Pt₆TeSe₅ (R32, no. 155) by r²SCAN => unit cell volume (hexagonal axes) 703.1 Å³, number of formula units Z 3
AlAsO₄ (I4̄, no. 82) by PBEsol => unit cell volume (12 atoms) 197.2 Å³, volume per atom 16.44 Å³
LiRuPb₂O₆ (I4/m, no. 87) by r²SCAN => unit cell volume 240.3 Å³, number of formula units Z 2, volume per atom 12.02 Å³
PbCdZn₂Se₄ (P3m1, no. 156) by SCAN => unit cell volume 219.7 Å³, number of atoms in the cell 8
Sr₂Ni₄SiGe₃ (Amm2, no. 38) by HSE03 => unit-cell volume 352.0 Å³, number of formula units Z 2
LiInSe2 (R-3m) by r²SCAN => unit-cell volume (hexagonal axes, Z = 3) 260.5 Å³, volume per atom 21.71 Å³
RuAg₂O₂F₄ (C2/m, no. 12) by PBEsol => cell volume V 260.8 Å³, number of formula units Z 2
Pd₅Ag (P4/mmm, no. 123) by HSE06 => unit cell volume (Z = 1) 92.19 Å³
Cs₃VTe₄ (I4̄3m, no. 217) by r2SCAN+D3(BJ)-ATM => unit-cell volume (Z = 2) 742.5 Å³, volume per atom 46.41 Å³
W (I4/mmm, no. 139) by r²SCAN => unit cell volume (2 atoms) 32.52 Å³
MoSTe (R3m, no. 160) by r2SCAN+rVV10 => conventional cell volume (hexagonal axes, Z = 3) 193.0 Å³
HfSnSe₄ (Cm, no. 8) by PET-OMat-S+D3(BJ) (machine-learned potential) => unit cell volume (12 atoms) 302.6 Å³
Sr2SnF8 (C2/m) by MS-B86bl => unit-cell volume (Z = 2) 371.8 Å³
LiTaNCl (P6̄m2, no. 187) by AM05 => cell volume V 109.2 Å³, number of atoms in the cell 8
YIrSi₃ (I4mm, no. 107) by r²SCAN => volume of the unit cell (10 atoms) 170.4 Å³
Co₂IrNiSi₄ (Pm, no. 6) by GFN1-xTB (tight binding) => conventional cell volume (8 atoms) 107.7 Å³
HfAlSi (Fdd2, no. 43) by PBEsol => conventional cell volume 406.7 Å³, number of formula units Z 8, volume per atom 16.95 Å³
BaSrZr2O6 (Fm-3m) by RPBE => volume of the unit cell 607.6 Å³, number of atoms in the cell 40
HgI (R3̄m, no. 166) by HSE06+D3 => unit-cell volume (hexagonal axes) 469.7 Å³, number of atoms in the cell 12, volume per atom 39.14 Å³
Sr₃WV₂O₉ (P6₃/mmc, no. 194) by PBE+U => cell volume (30 atoms) 396.9 Å³
Co₃Pb₂ (R3̄m, no. 166) by PET-OMat-S (machine-learned potential) => cell volume V (hexagonal axes, 30 atoms) 511.4 Å³
InSbO₄ (I4₁/amd, no. 141) by LDA => unit-cell volume (Z = 4) 310.7 Å³
C₁₇H₁₈N₂O₂ (P1̄, no. 2) by r2SCAN+rVV10 => cell volume V 687.2 Å³, number of atoms in the cell 78
Nb₄Ir (I4/m, no. 87) by PBEsol => volume of the unit cell (Z = 2) 167.4 Å³